Simulation summary

YMnInSe₃ (yttrium manganese indium selenide) [P2₁/m], temperature: 300 K by r2SCAN+rVV10 → median speed (heat carriers along the best direction) 0.99 km/s, median lifetime (heat carriers along the best direction) 2.7 ps
Pd1 S2 Se1 Si1 [C2/m], temperature: 600 K by r2SCAN+rVV10 → median speed (heat carriers along the worst direction) 1.2 km/s, median lifetime (heat carriers along the worst direction) 12 ps